Task: estimate the DFT-r2SCAN result for a HgSnSe(11-20) slab (#156) (10.3 Å thin film).
Answer: conduction band minimum below the vacuum level 3.74 eV

Task: estimate the DFT-r2SCAN result for YCuZnP2 (P3m1).
Answer: Vzz at the Y nucleus 0.56 ×10²¹ V/m², asymmetry parameter of the electric field gradient at Y 0.00, Vzz at the Cu nucleus 2.21 ×10²¹ V/m², asymmetry parameter of the electric field gradient at Cu 0.00, absolute value of the nuclear quadrupole coupling constant of copper 11.7 MHz and maximum copper nuclear quadrupole resonance (NQR) frequency 5.87 MHz